DFT results

In experiments on Bi2TeSe2 (skippenite, R-3m), the density is 7.94 g/cm³ (calculated from X-ray cell). Within r2SCAN+rVV10, Bi2TeSe2 (space group Immm) is found to have a shear modulus of 16.7 GPa, a Young's modulus of 41.9 GPa, a Poisson ratio of 0.26, a density of 7.00 g/cm³, a hydrostatic bulk modulus of 22.4 GPa and a universal anisotropy index of 4.2.

cubic Rb$_{3}$Hg$_{4}$F$_{12}$ (space group No. 204) was studied in r²SCAN, where its shear modulus equals 17.1 GPa, its Young's modulus equals 46.6 GPa, its Poisson ratio equals 0.36, its density equals 5.99 g/cm³, its hydrostatic bulk modulus equals 57.6 GPa and its universal anisotropy index equals 0.41.

V10Si6C (space group P-31m) was studied in r²SCAN, where its shear modulus equals 146 GPa, its Young's modulus equals 358 GPa, its Poisson ratio equals 0.22, its density equals 5.48 g/cm³, its hydrostatic bulk modulus equals 214 GPa and its universal anisotropy index equals 0.04.

Within r²SCAN, rhombohedral Rh$_{3}$Bi$_{2}$S$_{2}$ (space group No. 166) is found to have a shear modulus of 38.5 GPa, a Young's modulus of 103 GPa, a Poisson ratio of 0.34, a density of 9.72 g/cm³, a hydrostatic bulk modulus of 103 GPa and a universal anisotropy index of 0.85.

rhombohedral Th$_{2}$CBr (space group No. 166) was studied in r2SCAN+rVV10, where its shear modulus equals 46 GPa and its Young's modulus equals 116 GPa.

cubic ScCu$_{4}$Ag (space group No. 216) was studied in r²SCAN, where its shear modulus equals 52 GPa and its Young's modulus equals 137 GPa.

Within r2SCAN+U, Sr4CoO6 (space group R-3c) is found to have a shear modulus of 58.7 GPa, a Young's modulus of 148 GPa, a Poisson ratio of 0.26, a density of 5.35 g/cm³, a hydrostatic bulk modulus of 101 GPa and a universal anisotropy index of 0.13.

KAlTeSe (space group Fmmm) was studied in r2SCAN+rVV10, where its shear modulus equals 17 GPa and its Young's modulus equals 41 GPa.

Bi2Sn3Se6 (space group R-3m) was studied in r2SCAN+rVV10, where its shear modulus equals 25 GPa and its Young's modulus equals 62 GPa.

Ti4V4Fe14NiBeSi8 (space group F-43m) was studied in r²SCAN, where its shear modulus equals 117 GPa and its Young's modulus equals 291 GPa.

Within r2SCAN+rVV10, triclinic C$_{5}$H$_{6}$N$_{2}$O$_{4}$ (space group No. 2) is found to have a shear modulus of 7.6 GPa, a Young's modulus of 19.9 GPa, a Poisson ratio of 0.31, a density of 1.71 g/cm³, a hydrostatic bulk modulus of 15.4 GPa and a universal anisotropy index of 5.9.

Within r2SCAN+rVV10, orthorhombic AuAlS$_{2}$ (space group No. 72) is found to have a shear modulus of 18.5 GPa, a Young's modulus of 46.6 GPa, a Poisson ratio of 0.26, a density of 5.61 g/cm³, a hydrostatic bulk modulus of 27.6 GPa and a universal anisotropy index of 1.7.